With r²SCAN, we obtain for Ba₃NiO₄ in R3c a modulus of rigidity (G) of 35 GPa and a Young's modulus E of 92 GPa.
Calculations on C10H14O5 in P-1 with r2SCAN+rVV10 yield a modulus of rigidity (G) of 6.8 GPa, a Young's modulus E of 17.7 GPa, a Poisson's ratio (μ) of 0.29, a volumetric mass density of 1.44 g/cc, a bulk modulus B of 12.4 GPa and an elastic anisotropy index Aᵁ of 2.2.
Experimentally, NaSbS2 (β, NaCl type, high-temperature modification, Fm-3m) has a density of 3.6 g/cm³ (X-ray density). With r²SCAN, we obtain for monoclinic NaSbS₂ in C2/c a modulus of rigidity (G) of 15.9 GPa, a Young's modulus E of 39.8 GPa, a Poisson's ratio (μ) of 0.25, a volumetric mass density of 3.56 g/cc, a bulk modulus B of 24.6 GPa and an elastic anisotropy index Aᵁ of 1.3.
Calculations on Pt2AgB2 in I4/mmm with r²SCAN yield a modulus of rigidity (G) of 56.3 GPa, a Young's modulus E of 151 GPa, a Poisson's ratio (μ) of 0.35, a volumetric mass density of 13.5 g/cc, a bulk modulus B of 164 GPa and an elastic anisotropy index Aᵁ of 0.85.
With r²SCAN, we obtain for Ti₂MnIn in P4/mmm a modulus of rigidity (G) of 64 GPa and a Young's modulus E of 165 GPa.
With r²SCAN, we obtain for CaAg₂S₂ in I4₁/amd a modulus of rigidity (G) of 20 GPa and a Young's modulus E of 53 GPa.
With r2SCAN+rVV10, we obtain for CaLa₂O₂ in I4/mmm a modulus of rigidity (G) of 20.5 GPa, a Young's modulus E of 50.2 GPa, a Poisson's ratio (μ) of 0.23, a volumetric mass density of 3.87 g/cc, a bulk modulus B of 27.2 GPa and an elastic anisotropy index Aᵁ of 1.5.
With r²SCAN, we obtain for B₅C₂ in P2₁/c a modulus of rigidity (G) of 251 GPa and a Young's modulus E of 573 GPa.
Measurements on Ti2O3 (R-3c) find a shear modulus of 94.5 GPa. Calculations on Ti₂O₃ in Ia3̄ with r²SCAN yield a modulus of rigidity (G) of 64 GPa and a Young's modulus E of 173 GPa.
Calculations on melilite-type Ba₂ZnGe₂OS₆ with r2SCAN+rVV10 yield a modulus of rigidity (G) of 22 GPa and a Young's modulus E of 57 GPa.
Calculations on CaCuGe₂O₆ in P2₁/c with r²SCAN yield a modulus of rigidity (G) of 48.9 GPa, a Young's modulus E of 128 GPa, a Poisson's ratio (μ) of 0.31, a volumetric mass density of 4.88 g/cc, a bulk modulus B of 107 GPa and an elastic anisotropy index Aᵁ of 1.1.
With r2SCAN+rVV10, we obtain for Ba2SiSe2S2 in P21/m a modulus of rigidity (G) of 19.2 GPa, a Young's modulus E of 48.7 GPa, a Poisson's ratio (μ) of 0.27, a volumetric mass density of 4.39 g/cc, a bulk modulus B of 34.3 GPa and an elastic anisotropy index Aᵁ of 0.84.
With r2SCAN+U, we obtain for Ca₁₆V₁₅MoO₄₈ in P1̄ a modulus of rigidity (G) of 104 GPa and a Young's modulus E of 262 GPa.
With r2SCAN+rVV10, we obtain for Ba₇Br₂Cl₁₂ in P6̄ a modulus of rigidity (G) of 13.1 GPa, a Young's modulus E of 34.8 GPa, a Poisson's ratio (μ) of 0.33, a volumetric mass density of 4.06 g/cc, a bulk modulus B of 34.7 GPa and an elastic anisotropy index Aᵁ of 0.06.
With r2SCAN+D4, we obtain for BiAsO3 in P-1 a modulus of rigidity (G) of 27 GPa and a Young's modulus E of 65 GPa.
With r2SCAN+U, we obtain for CaMg14CrO16 in Pmmm a modulus of rigidity (G) of 118 GPa, a Young's modulus E of 285 GPa, a Poisson's ratio (μ) of 0.20, a volumetric mass density of 3.67 g/cc, a bulk modulus B of 161 GPa and an elastic anisotropy index Aᵁ of 0.20.
Calculations on double perovskite Nd₂MgIrO₆ with r²SCAN yield a modulus of rigidity (G) of 67.0 GPa, a Young's modulus E of 178 GPa, a Poisson's ratio (μ) of 0.33, a volumetric mass density of 8.22 g/cc, a bulk modulus B of 173 GPa and an elastic anisotropy index Aᵁ of 0.86.
Calculations on Sc2AlN3 in C2/m with r²SCAN yield a modulus of rigidity (G) of 75 GPa and a Young's modulus E of 198 GPa.
Calculations on HfCoZn in Cmcm with r²SCAN yield a modulus of rigidity (G) of 77.0 GPa, a Young's modulus E of 199 GPa, a Poisson's ratio (μ) of 0.29, a volumetric mass density of 11.3 g/cc, a bulk modulus B of 161 GPa and an elastic anisotropy index Aᵁ of 0.32.
Calculations on Ir₂ZnB in Cmcm with r²SCAN yield a modulus of rigidity (G) of 94.7 GPa, a Young's modulus E of 252 GPa, a Poisson's ratio (μ) of 0.33, a volumetric mass density of 15.7 g/cc, a bulk modulus B of 240 GPa and an elastic anisotropy index Aᵁ of 1.1.
With r²SCAN, we obtain for Ca2Cu2Si in C2/c a modulus of rigidity (G) of 32 GPa and a Young's modulus E of 82 GPa.
Calculations on SrMg₂InSi in I4mm with r²SCAN yield a modulus of rigidity (G) of 36.5 GPa, a Young's modulus E of 87.1 GPa, a Poisson's ratio (μ) of 0.19, a volumetric mass density of 3.69 g/cc, a bulk modulus B of 47.1 GPa and an elastic anisotropy index Aᵁ of 0.14.
With r²SCAN, we obtain for Ca3La3Au4 in Amm2 a modulus of rigidity (G) of 11 GPa and a Young's modulus E of 31 GPa.
With r²SCAN, we obtain for CaNiAl₂ in Cmcm a modulus of rigidity (G) of 46.7 GPa, a Young's modulus E of 113 GPa, a Poisson's ratio (μ) of 0.21, a volumetric mass density of 3.40 g/cc, a bulk modulus B of 60.1 GPa and an elastic anisotropy index Aᵁ of 0.64.